## rubidium bismuth neptunium selenide Rb3Bi2NpSe6 (No. 12)
r2SCAN+rVV10 results
unit cell volume: 762.5 Å³
number of atoms in the cell: 24

## Hg3Se2Te (P3m1)
r²SCAN results
unit cell volume (6 atoms): 189.0 Å³

## zirconium tantalum molybdenum carbide ZrTa2MoC3 (No. 8)
GGA-PBEsol results
unit cell volume (Z = 2): 171.9 Å³

## sodium cerium praseodymium sulfide Na2CePrS4 (No. 10)
r²SCAN results
unit cell volume (Z = 1): 199.3 Å³

## HfZrSi2O8 (C2/m)
r²SCAN results
unit cell volume (24 atoms): 305.9 Å³

## scandium indium gallium oxide ScIn2GaO6 (No. 146)
LDA results
unit cell volume (hexagonal axes, 30 atoms): 341.4 Å³
volume per atom: 11.38 Å³

## cobalt palladium silicide CoPdSi2 (No. 4)
PET-OMat-S (machine-learned potential) results
unit cell volume: 100.7 Å³
number of formula units Z: 2

## yttrium indium aluminum nitride YIn2AlN4 (No. 6)
GGA-PBEsol results
unit cell volume (Z = 1): 116.5 Å³
volume per atom: 14.56 Å³

## cadmium gallium iodide CdGa2I6 (No. 146)
r2SCAN+rVV10 results
unit cell volume (hexagonal axes, Z = 3): 1017 Å³

## yttrium indium selenide YInSe3 (No. 160)
HSE results
unit cell volume (hexagonal axes, Z = 3): 448.5 Å³

## κ-Fe3AlC (No. 221)
GGA-PBE results
unit cell volume (5 atoms): 53.33 Å³

## Zr3Mo intermetallic (No. 71)
HSE results
unit cell volume: 168.5 Å³
number of atoms in the cell: 8

## terbium iridium germanide Tb3Ir2Ge3 (No. 63)
r²SCAN results
unit cell volume: 646.1 Å³
number of formula units Z: 4

## Sr2ZnO3 (Pnma)
rigid-ion Morse (force field) results
unit cell volume: 353.8 Å³
number of atoms in the cell: 24

## Zn3Al intermetallic (No. 139)
OFR2 results
unit cell volume: 117.8 Å³
number of atoms in the cell: 8

## BiMnTe2I (No. 160)
r2SCAN+rVV10 results
unit cell volume (hexagonal axes, Z = 3): 491.1 Å³
volume per atom: 32.74 Å³

## hafnium molybdenum indium carbide HfMo2In2C2 (No. 194)
r²SCAN results
unit cell volume: 214.3 Å³
number of atoms in the cell: 14

## NaCl-type scandium bismuthide
vdW-DF-cx results
unit cell volume: 211.3 Å³
number of formula units Z: 4

## lutetium zinc tin carbide Lu6ZnSnC2 (No. 123)
PET-MAD-S 1.6 (machine-learned potential) results
unit cell volume: 207.4 Å³
number of formula units Z: 1
volume per atom: 20.74 Å³

## LaAlGe (P-6m2)
r²SCAN results
unit cell volume: 71.01 Å³
number of atoms in the cell: 3

## ordered Ga0.5Al0.5P (No. 160)
GGA-PBEsol results
unit cell volume (hexagonal axes): 243.6 Å³
number of atoms in the cell: 12

## IrAgCu6 intermetallic (No. 123)
r2SCAN+SOC results
unit cell volume (Z = 1): 100.7 Å³

## zincblende gallium arsenide (No. 216)
r2SCAN+D3(BJ) results
unit cell volume: 180.6 Å³
number of formula units Z: 4

## CoGeOS (P21/m)
r2SCAN+rVV10 results
unit cell volume (8 atoms): 136.6 Å³
volume per atom: 17.08 Å³

## InGaAl2O6 (R3)
MACE-MPA-0+D3(BJ) (machine-learned potential) results
unit cell volume (hexagonal axes): 293.5 Å³
number of formula units Z: 3

## Nb6Pt7 (R-3m)
r²SCAN results
unit cell volume (hexagonal axes, Z = 3): 649.5 Å³

## Cs4BiSb3N4 (Cm)
HSE results
remark: doubtful: it relaxed to a cell whose proportions differ from the given one's by over 8%
unit cell volume (24 atoms): 999.0 Å³

## covellite copper(II) sulfide (No. 194)
vdW-DF2 results
unit cell volume: 229.7 Å³
number of formula units Z: 6

## Cu2GeS2Te (Imm2)
r²SCAN results
unit cell volume (12 atoms): 250.3 Å³

## lithium manganese iridium hydride LiMnIrH6 (No. 216)
r²SCAN results
unit cell volume: 288.0 Å³
number of atoms in the cell: 36
volume per atom: 8.000 Å³

## Sc2PtSb (Amm2)
r²SCAN results
unit cell volume (8 atoms): 170.0 Å³
volume per atom: 21.25 Å³

## Fr3CsBrCl3 (No. 38)
r²SCAN results
unit cell volume (16 atoms): 743.6 Å³
volume per atom: 46.47 Å³